Calculated properties

[r2SCAN] rhombohedral La2Mg16Pd [R3m] (remark: metallic, and in good metals electrons carry most of the heat): bulk/shear modulus ratio = 1.67, longitudinal speed of sound = 5.16 km/s, transverse speed of sound = 2.97 km/s, average sound velocity = 3.30 km/s, Debye temperature = 341 K, κ_min = 0.74 W/m-K
[r2SCAN] rhombohedral Tb6TcO12 [R-3]: cell volume per atom = 13.6 A^3/atom
[r2SCAN+rVV10] Ba2LaZnSe5 [Cmc21]: cell volume per atom = 29.8 A^3/atom
[r2SCAN] tetragonal Sr2TaO4 [I4/mmm], (001) face: surface energy γ = 0.37 J/m^2
[DD-r2SCANH] cubic silver tantalate: calculated direct band gap = 4.050 eV
[r2SCAN+rVV10 shifted to the HSE06 gap] monoclinic ErBr3 (erbium bromide) [C2/m]: RI (long-wavelength limit) = 1.87, optical dielectric constant = 3.49, refractive index n (λ = 589 nm) = 1.91, optical anisotropy Δn in the long-wavelength limit = 0.027, birefringence at 589 nm = 0.031, Abbe number = 29
[r2SCAN] hexagonal Mg3Ni2RhIn3 [P-62m]: cell volume per atom = 17.0 A^3/atom
[HSE06] Rb3La2YS6 [C2/m]: calculated min. direct gap = 3.61 eV, bandgap calculated with spin–orbit coupling (SOC) = 3.36 eV
[HSE06] trigonal Ba3NpZr2O9 [P-3m1]: calculated VBM–CBM gap = 3.36 eV
[r2SCAN+rVV10] monoclinic Cs3AmO2Cl4 [C2/c]: net magnetization = 0.40 μB/atom
[r2SCAN] hexagonal Pd2TiIn [P63/mmc]: magnitude of the Ti quadrupole coupling constant = 55.3 MHz, highest zero-field quadrupole resonance frequency of the Ti nuclei = 11.9 MHz, V_zz at the In nucleus = -9.70 ×10²¹ V/m², indium electric field gradient (EFG) asymmetry parameter = 0.00, magnitude of the In quadrupole coupling constant = 181 MHz, highest zero-field quadrupole resonance frequency of the In nuclei = 30.2 MHz
[r2SCAN with HSE06 band edges] tetragonal Cu2InAlSe4 [I-42m], missing Al atom (VAl), growth conditions most conducive to defect formation (remark: further charges may be stable): defect formation energy at the valence band maximum (q = -3) = 3.98 eV
[r2SCAN] monoclinic CuCdAlS3 [Cm] (remark: signs depend on the cell's orientation): piezoelectric constant e31 = -0.02 C/m2, piezoelectric constant e32 = 0.18 C/m2, piezoelectric constant e33 = -0.05 C/m2, piezoelectric constant e35 = -0.13 C/m2
[r2SCAN] ScIr2Si2 [P4/nmm]: absorptive part ε_2 of the interband dielectric function averaged from 800 to 2500 nm = 34
[r2SCAN] monoclinic LaCuMgS3 [P21/m]: rms atomic displacement of lanthanum per Cartesian direction at 298 K = 0.085 Å, rms atomic displacement of copper per Cartesian direction at 298 K = 0.113 Å, rms atomic displacement of magnesium per Cartesian direction at 298 K = 0.102 Å, rms atomic displacement of sulfur per Cartesian direction at 298 K = 0.089 Å
[r2SCAN+rVV10] triclinic C15H14N4O [P-1]: V_zz at the O nucleus = 16.5 ×10²¹ V/m², oxygen electric field gradient (EFG) asymmetry parameter = 0.58, magnitude of the O quadrupole coupling constant = 10.2 MHz, highest zero-field quadrupole resonance frequency of the O nuclei = 2.90 MHz
[r2SCAN] Rb2B12H12 [Fm-3]: peak center of the strongest Raman line = 2595 cm⁻¹, percent area of the most intense Raman band = 30, Raman efficiency (strongest line) = 210 ×10⁻⁹ per cm per sr, total Raman scattering efficiency = 700 ×10⁻⁹ per cm per sr, directionally averaged high-frequency permittivity = 2.49
[r2SCAN+U] nickel orthosilicate spinel: E(lowest collinear) − E(spin spiral) = 0.7 meV per magnetic atom, spin rotation per unit length along the spiral propagation direction = 349 ° per nm, spin-spiral period = 10 Å, spin-spiral turn angle between the closest neighbors that turn, measured from collinear alignment = 70 deg
[r2SCAN+U] triclinic Fe2NbV3(PO4)6 [P1]: Fe 3d orbital occupancy per atom = 6.1, centroid of the occupied Fe 3d PDOS (E_VBM = 0) = -4.07 eV, Nb 4d orbital occupancy per atom = 2.5, centroid of the occupied Nb 4d PDOS (E_VBM = 0) = -6.68 eV, V 3d orbital occupancy per atom = 3.0, centroid of the occupied V 3d PDOS (E_VBM = 0) = -2.37 eV
[r2SCAN] triclinic BaCdAs2O7 [P-1] (remark: without LO-TO splitting): highest Γ-point phonon frequency = 881 cm⁻¹
[r2SCAN with HSE06 band edges] orthorhombic Ba2CaPd3O6 [Fmmm], Sm incorporated on the Ca sublattice (SmCa), growth conditions most conducive to defect formation (remark: further charges may be stable): midgap formation energy = 0.86 eV
[r2SCAN] La5Gd3O12 [P1], 155Gd Mössbauer spectrum: average isomer shift relative to the SmPd3 source = 0.51 mm/s
[HSE06] rhombohedral LaAlO3 [R-3c], N on O's site next to N on O's site: complex binding energy (N_O (q = 0) + N_O (q = 0) ⇌ (N_O–N_O) (q = 0), positive = bound) = 1.07 eV
[HSE06] NiPdTeO6 [P42nm]: calculated min. direct gap = 1.92 eV, bandgap calculated with spin–orbit coupling (SOC) = 1.87 eV